First-principles data

r²SCAN predicts that intermetallic TiCu2Zn [No. 225] has a magnetic moment of 0.00 μB per formula unit.
HSE gives the lithium lutetium oxide LiLuO2 [No. 141] a total magnetic moment per formula unit of 0.00 μB.
r²SCAN+U+rVV10 gives AuCr2SbO4 [No. 166] (remark: the magnetic order is undecided) a magnetic moment of 0.00 μB per formula unit.
r²SCAN predicts that CrRhIr2 [Amm2] has a net magnetic moment of 0.58 μB/formula unit.
r²SCAN gives the titanium osmium silicide TiOs2Si2 [No. 139] (remark: the magnetic order is undecided) a magnetic moment per formula unit of 0.7 μB.
r²SCAN+rVV10 predicts that TlAgUTe3 [Cmcm] has a magnetic moment of 0.00 μB per formula unit.
GGA-PBEsol gives intermetallic Fe2PtNi [No. 47] a net magnetic moment per formula unit of 6.4 μB.
PBE+U predicts that the europium rhodium silicide EuRhSi [No. 62] (remark: another spin order may be lower) has a total magnetic moment of 7.13 μB/formula unit.
r²SCAN predicts that Zr6NiBi2 [P-62m] has a magnetic moment of 0.00 μB per formula unit.
GGA-PBE gives V2CO [No. 123] (remark: not the ground state) a magnetic moment of 0.62 μB per formula unit.
r²SCAN gives dicalcium cuprate (Ca2CuO3) [No. 71] a magnetic moment of 0.00 μB per formula unit.
r²SCAN predicts that the magnesium titanium oxide MgTi3O5 [No. 8] has a magnetic moment of 0.00 μB/formula unit.
GGA-PBE gives the rubidium lithium tungsten oxide RbLiWO4 [No. 82] a net moment per formula unit of 0.00 μB.
r²SCAN gives germanium ditelluride (GeTe2) [No. 43] a magnetic moment per formula unit of 0.00 μB.
HSE predicts that the lithium germanide LiGe [No. 88] has a total magnetic moment of 0.00 μB/formula unit.
r²SCAN predicts that intermetallic ScCo4Au [No. 216] has a total spin moment of 6.36 μB/formula unit.
r²SCAN gives the hafnium iron hydride Hf3Fe2H8 [No. 65] a total magnetic moment of 0.00 μB/formula unit.
r²SCAN gives Sr3Fe2TeO9 [No. 164] a magnetic moment of 0.00 μB per formula unit.
r²SCAN+U predicts that TlFe(PO4)2 [No. 119] has a total spin moment per formula unit of 0.00 μB.
r²SCAN gives the magnesium iron boride MgFeB4 [No. 65] a magnetic moment per formula unit of 0.00 μB.
r²SCAN gives the strontium calcium oxide SrCa4O5 [No. 12] a net magnetic moment of 0.00 μB per formula unit.
r²SCAN+rVV10 predicts that LaCrGe3 [P63/mmc] (remark: other calculations of this phase find no net moment) has a net magnetic moment of 1.89 μB per formula unit.
r²SCAN+rVV10 gives the lead rhenium fluoride Pb2ReF8 [No. 2] a net moment of 0.00 μB per formula unit.
r²SCAN+D4 gives silver selenide (Ag2Se) [No. 63] a total spin moment of 0.00 μB/formula unit.